Calculated properties

CoH in P63/mmc by r²SCAN → formation energy 0.1 eV per atom
PaMo5O16 in P2, #3 by r2SCAN+U shifted to the HSE06 gap → refractive index at 589 nm (along b) 2.51, refractive index at 589 nm (at 40° from c) 2.93, refractive index at 589 nm (at 39° from a) 3.84
1L-GaSe in contact with Sb(0001) by r2SCAN+rVV10 → unrelaxed work of separation 0.208 J/m², spacing 3.58 Å, work function of the contact 4.25 eV, change of vacuum level on adding the sheet -0.0943 eV
amorphous Si0.84Al0.1Sc0.06O1.67N0.17 by HSE06 (remark: a learned potential made the glass) → theoretical gap with tail states 5.148 eV
Na3Pr2TbTe6 in C2/m, #12 by r2SCAN+rVV10 → distance to the next valence band 0.00 eV
vanadium antimonate in I41md, #109 by r2SCAN+U and HSE06 → highest polar longitudinal frequency 789 cm-1
InGa2As3 in Cc, #9, Co replacing Ga by the study of a defect (r2SCAN+rVV10, against HSE06's band edges) → defect's formation energy in mid-gap, under the growth that favours it 1.05 eV, defect's formation energy in mid-gap on its cheapest site, under the growth that favours it 1.02 eV
Ag5Pb in R32, #155 by EAM (force field) → shear modulus (Hill average) 15.09 GPa, Young's modulus (Hill average) 42.70 GPa, elastic constant C11 97.12 GPa, elastic constant C12 77.92 GPa, elastic constant C13 65.44 GPa, elastic constant C33 145.6 GPa
NiAgSn2 in P-3m1 by r²SCAN → plasma frequency 6.31 eV, rms Fermi velocity 8.95 ×10⁵ m/s, resistivity times mean free path 11.4 ×10⁻¹⁶ Ω m², lowest plasma frequency 4.62 eV, highest plasma frequency 7.01 eV, resistivity times mean free path along best axis 9.72 ×10⁻¹⁶ Ω m²
monoclinic ZrO2 in P21/c, N on O's site next to Ta on Zr's site by HSE06 → binding energy (positive if they attract) (N_O(+4) + Ta_Zr(+1) → N_O–Ta_Zr(+5)) -0.72 eV, binding energy (positive if they attract) (N_O(+2) + Ta_Zr(+1) → N_O–Ta_Zr(+3)) -0.22 eV, binding energy (positive if they attract) (N_O(-1) + Ta_Zr(+1) → N_O–Ta_Zr(0)) 0.50 eV, binding energy (positive if they attract) (N_O(-1) + Ta_Zr(0) → N_O–Ta_Zr(-1)) 0.14 eV
BeZnGe2As4 in I-4, holes by r2SCAN with spin–orbit coupling (remark: The undoped crystal's own electrons and holes change the coefficient by 10 μV/K or more up to 10¹⁸ per cm³ at 900 K, and the second set's often at heavier doping and lower temperature too. Those values hang on the gap, and on giving electrons and holes the same relaxation time. r2SCAN usually makes a gap too narrow. HSE06 gives these bands a gap of 1.20 eV) → highest power factor over relaxation time (with a coefficient of at least 100 microvolt per K, 300 K) 6.8 ×10¹⁰ W/(m K² s), highest power factor over relaxation time (with a coefficient of at least 100 microvolt per K, 600 K) 29 ×10¹⁰ W/(m K² s)
Y2IrPd in P4/mmm, #123 by r²SCAN → colour CIELAB (L*) 72, colour CIELAB (a*) 9, colour CIELAB (b*) 8, colour CIELAB (C*) 12